Calculated properties

| Compound | Space group | System | Theory | Remark | Result |
|---|---|---|---|---|---|
| Hf4NiAl | I422 | - | MACE-MPA-0 (machine-learned potential) | - | frequency of the lowest Γ-point optical mode (negative values denote imaginary frequencies) -30.15 cm^-1 |
| C14H12N2S4 | P-1, #2 | at 2 GPa | r2SCAN+D3(BJ) | - | frequency of the lowest Γ-point optical mode (negative values denote imaginary frequencies) 67.05 cm^-1 |
| Hf2RuCu | Fm-3m | - | DFT-r2SCAN | - | frequency of the lowest Γ-point optical mode (negative values denote imaginary frequencies) 118.7 cm^-1 |
| BaCa2P2 | P-3m1, #164 | +1.5% uniaxial strain along [11-20] | DFT-r2SCAN | - | frequency of the lowest Γ-point optical mode (negative values denote imaginary frequencies) 80.97 cm^-1; average ε∞ 6.085; directionally averaged long-wavelength refractive index 2.467 |
| Nb3TeS5 | P31m | - | GFN1-xTB (tight binding) | doubtful: it relaxed to a cell whose proportions differ from the given one's by over 8% | frequency of the lowest Γ-point optical mode (negative values denote imaginary frequencies) -57.58 cm^-1 |
| NaLiZrSe3 | C2/m, #12 | +1.6% biaxial strain in the (001) plane | DFT-HSE06 | - | frequency of the lowest Γ-point optical mode (negative values denote imaginary frequencies) 44.33 cm^-1 |
| hexagonal InGaO3 | P63/mmc | -2.25% uniaxial strain along [11-20], other dimensions held | r2SCAN+D4 | - | frequency of the lowest Γ-point optical mode (negative values denote imaginary frequencies) 86.30 cm^-1; average ε∞ 4.008; directionally averaged long-wavelength refractive index 2.002 |
| CsNaH2I4 | I422 | - | PET-MAD-S 1.6 (machine-learned potential) | - | frequency of the lowest Γ-point optical mode (negative values denote imaginary frequencies) -75.62 cm^-1 |
| HgAl4As4S | R3m, #160 | on the lattice of HgGa4As4S | DFT-r2SCAN | - | frequency of the lowest Γ-point optical mode (negative values denote imaginary frequencies) 26.99 cm^-1 |
| ordered In0.25Al0.75P0.5Sb0.5 | Cm, #8 | +2% biaxial strain in the (001) plane | DFT-r2SCAN | - | frequency of the lowest Γ-point optical mode (negative values denote imaginary frequencies) 59.00 cm^-1 |
| Zr3SnO | Pm-3m | - | DFT-HSE06 | - | frequency of the lowest Γ-point optical mode (negative values denote imaginary frequencies) 95.80 cm^-1 |
| Pb2SBr2 | R-3m, #166 | - | r2SCAN+rVV10 | - | frequency of the lowest Γ-point optical mode (negative values denote imaginary frequencies) 39.24 cm^-1 |
| ordered Mg0.5Cd0.25Zn0.25Te | P-4m2, #115 | +2% biaxial strain in the (110) plane | DFT-r2SCAN | - | frequency of the lowest Γ-point optical mode (negative values denote imaginary frequencies) 34.57 cm^-1; average ε∞ 6.185; directionally averaged long-wavelength refractive index 2.487 |
| C2H6Zn | P2_1/c, #14 | at 2 GPa | r2SCAN+D3(BJ) | - | frequency of the lowest Γ-point optical mode (negative values denote imaginary frequencies) 65.47 cm^-1 |
| La2Pd2PSbO2 | P4mm | - | DFT-PBEsol | - | frequency of the lowest Γ-point optical mode (negative values denote imaginary frequencies) 52.02 cm^-1 |
| ordered Ta0.5Nb0.5Co3Al2 | I4/mmm, #139 | - | DFT-HSE06 | - | frequency of the lowest Γ-point optical mode (negative values denote imaginary frequencies) 96.35 cm^-1 |